First-principles data

- hexagonal BN(0001) covered by Ti3Al(0001): r²SCAN+rVV10 (remark: this method failed a lab check: work of separation) work of separation 0.386 J m-2
- SrPtZnAl2 [I4mm, no. 107]: r²SCAN-L enthalpy of formation -0.67 eV/atom
- AuTh4Se3 [I4/mmm, no. 139]: r²SCAN+rVV10 ρ 10.58 g/cc, energy relative to competing phases -10 meV per atom, cohesive energy Ec 6.18 eV/atom, density of states at the Fermi energy 0.63 per eV per atom
- Cr3RuRh2 [P4/mmm]: r2SCAN enthalpy of formation -0.03 eV/atom